According to r²SCAN, C2V2W in R-3m (constrained to the TiV2C2 lattice) has a lowest ω_opt(Γ) (< 0 if imaginary) of 164.3 cm^-1.
According to HSE, Pd2Si in P-62m has a lowest ω_opt(Γ) (< 0 if imaginary) of 43.76 cm^-1.
At the PET-OMat-S (machine-learned potential) level, Al4Ru5W in P4/mmm shows a lowest ω_opt(Γ) (< 0 if imaginary) of 69.24 cm^-1.
At the GGA-PBEsol level, Ga5Mg2Zn in Cmmm shows a lowest ω_opt(Γ) (< 0 if imaginary) of 36.97 cm^-1.
According to HSE, AlPtZr in P-62m has a lowest ω_opt(Γ) (< 0 if imaginary) of 105.3 cm^-1.
According to PET-MAD-S 1.6 (machine-learned potential), Sc2GaAl3 in R-3m has a lowest ω_opt(Γ) (< 0 if imaginary) of 134.3 cm^-1.
At the HSE level, PbSi3CGe3 in Pmm2 shows a lowest ω_opt(Γ) (< 0 if imaginary) of 82.62 cm^-1.
According to rVV10, Ti4STe7 in P3m1 (on the lattice of Mo4STe7) has a lowest ω_opt(Γ) (< 0 if imaginary) of 13.22 cm^-1.
At the GGA-PBEsol level, Mg4HgZnTe6 in P3m1 shows a lowest ω_opt(Γ) (< 0 if imaginary) of 16.90 cm^-1.
According to PET-OMat-S (machine-learned potential), Fe2Hf3Si4 in C2/m has a lowest ω_opt(Γ) (< 0 if imaginary) of 95.72 cm^-1.
At the rev-vdW-DF2 level, CuLaTe in P-6m2 shows a lowest ω_opt(Γ) (< 0 if imaginary) of -98.42 cm^-1.
According to HSE, Co3Ni2Pt in P4/mmm (constrained to the PtNi2Al3 lattice) (remark: doubtful: the run may have ended in a false, metastable or unconverged electronic or spin state) has a lowest ω_opt(Γ) (< 0 if imaginary) of 115.1 cm^-1.
According to PET-OMat-S (machine-learned potential), Cu2O6SiSn in Pmm2 (sheared by +2.25% between the [100] and [010] axes) (remark: not the ground state) has a lowest ω_opt(Γ) (< 0 if imaginary) of 25.08 cm^-1.
According to GGA-PBEsol, Ba2BiO6 in Fm-3m has a lowest ω_opt(Γ) (< 0 if imaginary) of 95.47 cm^-1.
At the PET-OMat-S (machine-learned potential) level, Ge2NiY in R-3m shows a lowest ω_opt(Γ) (< 0 if imaginary) of 141.0 cm^-1.
According to Tersoff (force field), wurtzite gallium nitride (+3% (10-10) biaxial strain, out-of-plane dimension fixed) has a lowest ω_opt(Γ) (< 0 if imaginary) of 155.4 cm^-1.